DFT results

Compound & Symmetry & Theory & Result \\
\hline
Ba5La3S8 (barium lanthanum sulfide) & R-3m, #166 & r2SCAN+rVV10 & occupied S 3p band center relative to the Fermi level -4.07 eV \\
Ba2InTeS5 & Cmc21 & r2SCAN+rVV10 & occupied Te 5s band center relative to the Fermi level -11.89 eV; number of 5p electrons per tellurium atom in filled states 3.3; number of 3p electrons per sulfur atom in filled states 4.9; occupied S 3p band center relative to the Fermi level -2.97 eV \\
AgIn5Te8 (silver indium telluride) & F-43m, #216 & r2SCAN+rVV10 & occupied Te 5s band center relative to the Fermi level -10.79 eV; number of 5p electrons per tellurium atom in filled states 4.4; occupied Te 5p band center relative to the Fermi level -2.18 eV \\
Hf4GeC3 & P6_3/mmc, #194 & r2SCAN & occupied C 2p band center relative to the Fermi level -3.55 eV \\